DFT results

| Crystal | Space group | measured | Method | Result |
|---|---|---|---|---|
| La4MgSi3O13 | P63 | - | DFT-r2SCAN | aa component of the lattice thermal conductivity tensor at 300 K (BTE with r2SCAN force constants) 1.65 W m⁻¹ K⁻¹; κL along b at 300 K (r2SCAN, phonon BTE) 1.65 W m⁻¹ K⁻¹; lattice contribution to the c-axis thermal conductivity at 300 K from Boltzmann transport theory at the r2SCAN level 1.78 W m⁻¹ K⁻¹; r2SCAN BTE mean free path Λ50 at 50% thermal conductivity accumulation at 300 K 17.4 nm; average LTC at 300 K excluding isotope scattering, from r2SCAN Boltzmann transport calculations 1.71 W m⁻¹ K⁻¹; r2SCAN BTE 4ph share of heat-carrying phonon scattering at T = 300 K 7.4 % |
| cristobalite-like germanium diselenide | I-42d | GeSe2 (amorphous): density = 4.22 g/cm³; GeSe2 (phase not stated): cohesive energy = 3.14 eV per atom (heats of formation) | r2SCAN+rVV10 | E above hull 0.0 meV/atom; cohesion energy 3.46 eV atom⁻¹; crystal density 4.73 g/cm^3 |